Simulation summary

| compound | symmetry | functional | remark | result |
|---|---|---|---|---|
| ScIn3Se6 | No. 162 | r2SCAN+rVV10 | - | volume of the conventional unit cell (20 atoms) 562.4 Å³; volume per atom 28.12 Å³ |
| LiBePO4 | No. 82 | hybrid DFT (HSE06) | - | volume of the conventional unit cell (Z = 2) 139.0 Å³ |
| Cd2Zn2Se3Te | No. 160 | DFT (r2SCAN) | - | volume of the conventional unit cell (hexagonal axes) 653.5 Å³; number of atoms in the cell 24 |
| MnCo2In3 | No. 123 | DFT (r2SCAN) | doubtful | volume of the conventional unit cell (Z = 1) 96.97 Å³; volume per atom 16.16 Å³ |
| Pd2Co8Ni | No. 12 | EAM (force field) | - | volume of the conventional unit cell 262.5 Å³; number of atoms in the cell 22; volume per atom 11.93 Å³ |
| In3AlGa3P2As5 | No. 8 | r2SCAN+D3(BJ)-ATM | - | volume of the conventional unit cell 674.3 Å³; number of atoms in the cell 28 |
| VMoS2Te2 | P-6m2 | DFT-LDA | - | volume of the conventional unit cell 115.9 Å³; number of atoms in the cell 6 |
| Sr2MgO2Cl2 | No. 12 | r2SCAN+rVV10 | - | volume of the conventional unit cell 277.3 Å³; number of atoms in the cell 14 |